1. SrY2O4 [Cmcm], Sr on Y's site: r2SCAN with HSE06 band edges (remark: further charges may be stable) zero phonon line (electron capture at charge 0) 3.62 eV, relaxation energy (electron capture at charge 0) 1.00 eV, mean phonon energy (electron capture at charge 0) 46 meV, lower bound on the Huang Rhys factor (electron capture at charge 0) 21.4, classical barrier to nonradiative capture (electron capture at charge 0) 1.73 eV, emission peak if radiative (electron capture at charge 0) 2.63 eV
2. MgNH [P6/m], substitutional Mn on the Mg site, 6j site at (0.07, 0.43, 0): r2SCAN with HSE06 band edges zero phonon line (electron capture at charge +1) 2.03 eV, relaxation energy (electron capture at charge +1) 1.09 eV, mean phonon energy (electron capture at charge +1) 65 meV, lower bound on the Huang Rhys factor (electron capture at charge +1) 16.8, emission peak if radiative (electron capture at charge +1) 0.93 eV
3. Mg6CdZnO8 [P4/mmm], N on O's site, site 2f at 0 0.5 0: r2SCAN with HSE06 band edges zero phonon line (electron capture at charge 0) 1.83 eV, relaxation energy (electron capture at charge 0) 0.68 eV, mean phonon energy (electron capture at charge 0) 71 meV, lower bound on the Huang Rhys factor (electron capture at charge 0) 9.6, classical barrier to nonradiative capture (electron capture at charge 0) 0.48 eV, emission peak if radiative (electron capture at charge 0) 1.15 eV
4. orthorhombic CaH$_2$, interstitial Cu atom: r2SCAN with HSE06 band edges zero phonon line (hole capture at charge -1) 3.22 eV, relaxation energy (hole capture at charge -1) 0.97 eV, mean phonon energy (hole capture at charge -1) 79 meV, classical barrier to nonradiative capture (hole capture at charge -1) 1.30 eV, emission peak if radiative (hole capture at charge -1) 2.24 eV, emission width at 300 K (hole capture at charge -1) 0.68 eV
5. Hf3O3N2 [Cmcm], N vacancy: r2SCAN with HSE06 band edges (remark: further charges may be stable) zero phonon line (electron capture at charge +2) 2.54 eV, relaxation energy (electron capture at charge +2) 0.76 eV, mean phonon energy (electron capture at charge +2) 55 meV, lower bound on the Huang Rhys factor (electron capture at charge +2) 13.9, classical barrier to nonradiative capture (electron capture at charge +2) 1.05 eV, emission peak if radiative (electron capture at charge +2) 1.78 eV
6. pseudobrookite-type MgTi$_2$O$_5$, substitutional Li on the Mg site: r2SCAN with HSE06 band edges (remark: further charges may be stable) zero phonon line (electron capture at charge 0) 3.52 eV, relaxation energy (electron capture at charge 0) 1.56 eV, mean phonon energy (electron capture at charge 0) 62 meV, lower bound on the Huang Rhys factor (electron capture at charge 0) 25.2, classical barrier to nonradiative capture (electron capture at charge 0) 0.62 eV, emission peak if radiative (electron capture at charge 0) 1.96 eV
7. LaCuS$_2$ [P2$_1$/c], interstitial H atom: r2SCAN with HSE06 band edges (remark: further charges may be stable) zero phonon line (hole capture at charge 0) 1.15 eV, relaxation energy (hole capture at charge 0) 0.81 eV
8. Ba2GaNbO6 [Fm-3m], La on Ba's site: r2SCAN with HSE06 band edges (remark: further charges may be stable) zero phonon line (hole capture at charge 0) 4.09 eV, relaxation energy (hole capture at charge 0) 0.85 eV, mean phonon energy (hole capture at charge 0) 77 meV, lower bound on the Huang Rhys factor (hole capture at charge 0) 11.0, classical barrier to nonradiative capture (hole capture at charge 0) 3.10 eV, emission peak if radiative (hole capture at charge 0) 3.24 eV
9. LaPdSbO$_6$ [P312], antisite Sb on the Pd sublattice: r2SCAN with HSE06 band edges (remark: further charges may be stable) zero phonon line (hole capture at charge 0) 2.52 eV, relaxation energy (hole capture at charge 0) 1.00 eV, mean phonon energy (hole capture at charge 0) 53 meV, lower bound on the Huang Rhys factor (hole capture at charge 0) 19.1, classical barrier to nonradiative capture (hole capture at charge 0) 0.57 eV, emission peak if radiative (hole capture at charge 0) 1.52 eV
10. AlN, substitutional B on the N site: r2SCAN with HSE06 band edges zero phonon line (hole capture at charge -1) 3.01 eV, relaxation energy (hole capture at charge -1) 0.73 eV, mean phonon energy (hole capture at charge -1) 73 meV, lower bound on the Huang Rhys factor (hole capture at charge -1) 10.1, classical barrier to nonradiative capture (hole capture at charge -1) 1.76 eV, emission peak if radiative (hole capture at charge -1) 2.28 eV
11. NaP$_{15}$ [P-1], substitutional O on the P site, site multiplicity 2, Wyckoff letter i, coordinates 0.11, 0.91, 0.35: r2SCAN+rVV10 with HSE06 band edges zero phonon line (hole capture at charge 0) 1.30 eV, classical barrier to nonradiative capture (hole capture at charge 0) 0.01 eV
12. TlCuThSe$_3$ [Cmcm], substitutional F on the Se site, at (0, 0.37, 0.57), Wyckoff 8f: r2SCAN+rVV10 with HSE06 band edges zero phonon line (hole capture at charge -1) 1.72 eV, relaxation energy (hole capture at charge -1) 0.57 eV, mean phonon energy (hole capture at charge -1) 15 meV, lower bound on the Huang Rhys factor (hole capture at charge -1) 37.1, classical barrier to nonradiative capture (hole capture at charge -1) 0.58 eV, emission peak if radiative (hole capture at charge -1) 1.15 eV
13. Zn$_2$Si$_2$AsP$_3$ [C2], substitutional O on the P site, 4c lattice site at (0.25, 0.76, 0.27) in reduced coordinates: r2SCAN with HSE06 band edges zero phonon line (hole capture at charge -1) 1.25 eV, relaxation energy (hole capture at charge -1) 0.66 eV, mean phonon energy (hole capture at charge -1) 20 meV, lower bound on the Huang Rhys factor (hole capture at charge -1) 32.6, classical barrier to nonradiative capture (hole capture at charge -1) 0.13 eV, emission peak if radiative (hole capture at charge -1) 0.59 eV
14. La$_2$O$_2$Se [P-3m1], substitutional Tm on the La site: r2SCAN with HSE06 band edges zero phonon line (hole capture at charge -1) 3.08 eV, mean phonon energy (hole capture at charge -1) 44 meV, emission peak if radiative (hole capture at charge -1) 2.37 eV
15. Zr$_3$GeO$_8$ [I-42m], substitutional Cl on the O site, site multiplicity 8, Wyckoff letter i, coordinates 0.21, 0.21, 0.41: r2SCAN with HSE06 band edges (remark: further charges may be stable) zero phonon line (hole capture at charge 0) 4.95 eV, relaxation energy (hole capture at charge 0) 0.72 eV, mean phonon energy (hole capture at charge 0) 72 meV, lower bound on the Huang Rhys factor (hole capture at charge 0) 10.1, classical barrier to nonradiative capture (hole capture at charge 0) 6.15 eV, emission peak if radiative (hole capture at charge 0) 4.22 eV
16. tungstenite (WS$_2$) [P6$_3$/mmc], antisite S on the W sublattice: r2SCAN+rVV10 with HSE06 band edges zero phonon line (hole capture at charge -1) 0.86 eV, relaxation energy (hole capture at charge -1) 0.02 eV, emission peak if radiative (hole capture at charge -1) 0.84 eV, emission width at 300 K (hole capture at charge -1) 0.08 eV
17. AuCl [I4$_1$/amd], vacancy on the Au sublattice: r2SCAN+rVV10 with HSE06 band edges (remark: further charges may be stable) zero phonon line (electron capture at charge 0) 1.88 eV
18. CaZnO$_2$ [Pna2$_1$], substitutional Li on the Zn site: r2SCAN with HSE06 band edges zero phonon line (electron capture at charge 0) 2.69 eV, relaxation energy (electron capture at charge 0) 0.81 eV, mean phonon energy (electron capture at charge 0) 57 meV, lower bound on the Huang Rhys factor (electron capture at charge 0) 14.3, classical barrier to nonradiative capture (electron capture at charge 0) 1.09 eV, emission peak if radiative (electron capture at charge 0) 1.88 eV
19. scheelite-type KTcO$_4$ [I4$_1$/a], native K interstitial: r2SCAN with HSE06 band edges (remark: further charges may be stable) zero phonon line (hole capture at charge 0) 3.05 eV, relaxation energy (hole capture at charge 0) 0.93 eV, mean phonon energy (hole capture at charge 0) 78 meV, classical barrier to nonradiative capture (hole capture at charge 0) 1.22 eV, emission peak if radiative (hole capture at charge 0) 2.13 eV, emission width at 300 K (hole capture at charge 0) 0.66 eV
20. beta-SiB$_3$, substitutional C on the Si site, site multiplicity 8, Wyckoff letter i, coordinates 0.23, 0.25, 0.56: r2SCAN with HSE06 band edges zero phonon line (hole capture at charge -1) 1.70 eV, relaxation energy (hole capture at charge -1) 0.36 eV, mean phonon energy (hole capture at charge -1) 51 meV, lower bound on the Huang Rhys factor (hole capture at charge -1) 7.1, classical barrier to nonradiative capture (hole capture at charge -1) 1.22 eV, emission peak if radiative (hole capture at charge -1) 1.33 eV
21. BaAl4O7 [Pnma], interstitial O: r2SCAN with HSE06 band edges (remark: further charges may be stable) zero phonon line (electron capture at charge -1) 3.30 eV, relaxation energy (electron capture at charge -1) 1.91 eV, emission peak if radiative (electron capture at charge -1) 1.39 eV, emission width at 300 K (electron capture at charge -1) 0.90 eV
22. RbZn$_2$(HPO$_4$)(PO$_4$) [P-1], substitutional In on the Zn site, site multiplicity 2, Wyckoff letter i, coordinates 0.31, 0.39, 0.89: r2SCAN with HSE06 band edges zero phonon line (hole capture at charge -1) 3.86 eV, relaxation energy (hole capture at charge -1) 1.68 eV, mean phonon energy (hole capture at charge -1) 57 meV, classical barrier to nonradiative capture (hole capture at charge -1) 0.71 eV, emission peak if radiative (hole capture at charge -1) 2.18 eV, emission width at 300 K (hole capture at charge -1) 0.81 eV
23. RbLiHfS$_3$ [Cmcm], vacancy on the Rb sublattice: r2SCAN with HSE06 band edges (remark: further charges may be stable) zero phonon line (electron capture at charge 0) 2.24 eV, relaxation energy (electron capture at charge 0) 1.12 eV, mean phonon energy (electron capture at charge 0) 25 meV, lower bound on the Huang Rhys factor (electron capture at charge 0) 44.4, classical barrier to nonradiative capture (electron capture at charge 0) 0.28 eV, emission peak if radiative (electron capture at charge 0) 1.11 eV
24. AgSbF6 [Ia-3], Ni on Sb's site: r2SCAN with HSE06 band edges (remark: further charges may be stable) zero phonon line (hole capture at charge -2) 2.46 eV, relaxation energy (hole capture at charge -2) 1.11 eV, mean phonon energy (hole capture at charge -2) 35 meV, lower bound on the Huang Rhys factor (hole capture at charge -2) 31.2, emission peak if radiative (hole capture at charge -2) 1.36 eV
25. CuInZrSe$_3$ [Cmcm], antisite Zr on the Cu sublattice: r2SCAN with HSE06 band edges (remark: further charges may be stable) zero phonon line (hole capture at charge +2) 0.55 eV, relaxation energy (hole capture at charge +2) 0.28 eV, mean phonon energy (hole capture at charge +2) 26 meV, classical barrier to nonradiative capture (hole capture at charge +2) 0.07 eV
26. Rb$_5$LiO$_2$Te [P4/mmm], antisite O on the Te sublattice: r2SCAN+rVV10 with HSE06 band edges zero phonon line (electron capture at charge +1) 1.42 eV, relaxation energy (electron capture at charge +1) 0.48 eV, mean phonon energy (electron capture at charge +1) 22 meV, lower bound on the Huang Rhys factor (electron capture at charge +1) 22.1, emission peak if radiative (electron capture at charge +1) 0.94 eV
27. beta-Si$_3$N$_4$, substitutional Ga on the Si site: HSE06 (remark: further charges may be stable) zero phonon line (electron capture at charge 0) 5.08 eV, relaxation energy (electron capture at charge 0) 0.86 eV, mean phonon energy (electron capture at charge 0) 87 meV, lower bound on the Huang Rhys factor (electron capture at charge 0) 9.9, classical barrier to nonradiative capture (electron capture at charge 0) 5.15 eV, emission peak if radiative (electron capture at charge 0) 4.22 eV
28. Mg2ZnO3 [Cmc21], Mg vacancy: r2SCAN with HSE06 band edges zero phonon line (electron capture at charge -1) 1.58 eV, relaxation energy (electron capture at charge -1) 0.80 eV, mean phonon energy (electron capture at charge -1) 58 meV, lower bound on the Huang Rhys factor (electron capture at charge -1) 13.7, classical barrier to nonradiative capture (electron capture at charge -1) 0.19 eV, emission peak if radiative (electron capture at charge -1) 0.77 eV
29. Ca$_4$Nb$_2$O$_9$ [P2$_1$/c], substitutional F on the O site, 4e site (0.17, 0.17, 0.55): r2SCAN with HSE06 band edges (remark: further charges may be stable) zero phonon line (hole capture at charge 0) 4.27 eV, relaxation energy (hole capture at charge 0) 1.05 eV, mean phonon energy (hole capture at charge 0) 77 meV, lower bound on the Huang Rhys factor (hole capture at charge 0) 13.7, classical barrier to nonradiative capture (hole capture at charge 0) 2.48 eV, emission peak if radiative (hole capture at charge 0) 3.22 eV
30. CaYCuTeSe$_2$ [Cmcm], vacancy on the Se sublattice: r2SCAN+rVV10 with HSE06 band edges (remark: further charges may be stable) zero phonon line (electron capture at charge +1) 0.91 eV, relaxation energy (electron capture at charge +1) 0.65 eV, mean phonon energy (electron capture at charge +1) 15 meV, lower bound on the Huang Rhys factor (electron capture at charge +1) 44.4, classical barrier to nonradiative capture (electron capture at charge +1) 0.03 eV
31. Ag$_2$ZnSnS$_4$ [I-4], substitutional N on the S site: r2SCAN with HSE06 band edges zero phonon line (electron capture at charge 0) 0.92 eV, relaxation energy (electron capture at charge 0) 0.17 eV, mean phonon energy (electron capture at charge 0) 38 meV, lower bound on the Huang Rhys factor (electron capture at charge 0) 4.5, classical barrier to nonradiative capture (electron capture at charge 0) 0.80 eV, emission peak if radiative (electron capture at charge 0) 0.75 eV
32. Sc$_{11}$Nb$_3$O$_{24}$ [P1], substitutional Fe on the Sc site, Wyckoff position 1a (0.53, 0.28, 0.18): r2SCAN with HSE06 band edges (remark: further charges may be stable) zero phonon line (electron capture at charge +1) 3.24 eV, relaxation energy (electron capture at charge +1) 1.27 eV, mean phonon energy (electron capture at charge +1) 70 meV, lower bound on the Huang Rhys factor (electron capture at charge +1) 18.0, classical barrier to nonradiative capture (electron capture at charge +1) 0.77 eV, emission peak if radiative (electron capture at charge +1) 1.98 eV